First-principles data

| formula | method | result |
|---|---|---|
| PtSeTe on WSeTe | r²SCAN+rVV10 with HSE06 band edges | CBO (PtSeTe relative to WSeTe) -0.434 eV |
| 2D heterostructure MoxW1−xTe2 (x = 0.5)/MoSe2 | r²SCAN+rVV10 with HSE06 band edges | CBO (Mo0.5W0.5Te2 relative to MoSe2) 0.122 eV |
| GeH on GaTe | r²SCAN+rVV10 with HSE06 band edges | CBO (GeH relative to GaTe) 0.364 eV |
| 2D heterostructure YOI/GeSe | r²SCAN+rVV10 with HSE06 band edges | CBO (YOI relative to GeSe) 0.714 eV |
| 2D heterostructure GaS/MgAl2S4 | r²SCAN+rVV10 with HSE06 band edges | CBO (GaS relative to MgAl2S4) -0.598 eV |